Simulation summary

With r2SCAN+rVV10, we obtain for NaLi2CeBi2 [P-3m1] an effective mass of electrons of 2.60 m0.
Calculations on MgFe2O(PO4)2 [Pnma, orthorhombic] with r2SCAN+U yield an effective mass of electrons of 3.90 m0.
With r2SCAN, we obtain for Na2Ag2ThS4 [C2/m, monoclinic] an effective mass of electrons of 0.39 m0.
Calculations on Y2PbAt2 [R-3m, rhombohedral] with r2SCAN+rVV10 yield an effective mass of electrons of 0.41 m0.
With r2SCAN+rVV10, we obtain for Rb3Sc3HfSe8 [R-3m] an effective mass of electrons of 0.74 m0.
With r2SCAN+U, we obtain for FeGa2SnO6 [P1] an effective mass of electrons of 0.26 m0.
With r2SCAN+rVV10, we obtain for C7H5Cl3O [P21/c, monoclinic] an effective mass of electrons of 6.80 m0.
With HSE06, we obtain for NaAg2AlF6 [Fm-3m] (at 3 GPa) an effective mass of electrons of 0.50 m0.
Calculations on Ba2AsI [R-3m, rhombohedral] with GLLB-SC yield an effective mass of electrons of 0.49 m0.
With r2SCAN+rVV10, we obtain for K2BeTe2 [Ibam, orthorhombic] an effective mass of electrons of 0.75 m0.
With r2SCAN+rVV10, we obtain for CsRbSr2Bi2 [P4mm, tetragonal] an effective mass of electrons of 0.20 m0.
Calculations on CsAgSiO3 [C2/m] with r2SCAN yield an effective mass of electrons of 0.76 m0.
With r2SCAN+rVV10, we obtain for Zr3PoCl7 [P1] an effective mass of electrons of 4.00 m0.
Calculations on NaYb(CO3)2 [Pmc21, orthorhombic] with r2SCAN yield an effective mass of electrons of 37.00 m0.
Calculations on La2ThPN5 [I4/mcm, tetragonal] with r2SCAN yield an effective mass of electrons of 1.30 m0.
Calculations on ZrIrSb [F-43m, cubic] with r2SCAN yield an effective mass of electrons of 0.44 m0.
With r2SCAN+rVV10, we obtain for Cs2AuI4 [P4/mmm] an effective mass of electrons of 1.10 m0.
With r2SCAN, we obtain for Cu2ZnO4 [P-1, triclinic] an effective mass of electrons of 1.40 m0.
With r2SCAN, we obtain for Na3Np2NbN6 [P-1, triclinic] an effective mass of electrons of 8.90 m0.
With r2SCAN+rVV10, we obtain for LuScO2I2 [C2/m, monoclinic] an effective mass of electrons of 2.30 m0.
With r2SCAN+U, we obtain for LiWO3 [C2/m, monoclinic] an effective mass of electrons of 5.50 m0.
With r2SCAN+rVV10, we obtain for CdPuO2(TeO3)2 [C2/m, monoclinic] an effective mass of electrons of 8.30 m0.
With HISS, we obtain for urea (CH4N2O) [P-421m] an effective mass of electrons of 0.80 m0.
With LDA, we obtain for Sn3S2Se4 [P3m1] an effective mass of electrons of 0.33 m0.
Calculations on Cd5SeTe4 [I-4, tetragonal] (+4.5% shear strain between [110] and [001]) with r2SCAN yield an effective mass of electrons of 0.09 m0.
With HSEsol+SOC, we obtain for C2H6Hg2O6S2 [C2/c, monoclinic] (at 1.5 GPa) an effective mass of electrons of 0.64 m0.
With r2SCAN+rVV10, we obtain for C14H13NO3S [P-1, triclinic] an effective mass of electrons of 4.80 m0.
With r2SCAN, we obtain for SrRhF6 [R-3, rhombohedral] an effective mass of electrons of 9.00 m0.
With r2SCAN, we obtain for Ba5N2SeS [Cm, monoclinic] an effective mass of electrons of 0.52 m0.
Calculations on C6H10N4O [P-1, triclinic] with EV93 yield an effective mass of electrons of 3.07 m0.
Calculations on Na2ThAs2 [P-3m1, trigonal] with r2SCAN+rVV10 yield an effective mass of electrons of 0.72 m0.
With r2SCAN, we obtain for Li2EuGeSe3S [Cm] an effective mass of electrons of 0.48 m0.